Compound, Symmetry, Theory, Remark, Result
TiIrRuSn, I-4m2, LDA, -, mean density of states in a window of roughly ±0.2 eV centred on EF 0.322 states/eV per atom; average band velocity magnitude at EF 5.718 10⁵ m/s
SnGe3Te4, "R-3m, rhombohedral", r2SCAN, -, E_form -0.1 eV atom⁻¹
rhombohedral RbTmS2(0001) with a D03 Fe3Si(111) overlayer, -, r2SCAN+rVV10, this method failed a lab check: work of separation, work of interfacial separation 0.422 J m-2
Pd2IrTe6, "P-31m, trigonal", r2SCAN+rVV10, -, hyperbolic window width 0.00 eV; average imaginary part of the interband relative permittivity (800–2500 nm) 41
CoNiZn2, "P4/mmm, tetragonal", r2SCAN, -, ρ 8.680 g cm⁻³; ⟨dNN⟩ 2.497 angstrom; a-axis lattice constant 2.684 angstrom; unit-cell parameter c 6.597 angstrom; average nearest-neighbor distance at the 12-coordinate Co site 2.594 angstrom
EuAuCd, "Pnma, orthorhombic", r2SCAN, -, "abs. cross section per particle volume (small sphere in water, 400–700 nm) 25 μm²/μm³; abs. cross section per particle volume (small sphere in water, 700–1350 nm) 5.2 μm²/μm³"
Y3Au2/Si(001) contact, -, r2SCAN with HSE06 band edges, this method failed its lab check, n-type Schottky barrier height 0.15 eV; p-type Schottky barrier height 0.97 eV
CaNiSi2O6, C2/c, r2SCAN+U, -, high-frequency edge of the phonon DOS 1143 1/cm; highest LO phonon frequency at Γ 1117 1/cm; first moment of the normalized phonon density of states 468 1/cm; ΘD from the first moment of the phonon DOS 897 K; width of the widest forbidden frequency range between phonon bands 159 1/cm; zero-point energy 87.0 meV/atom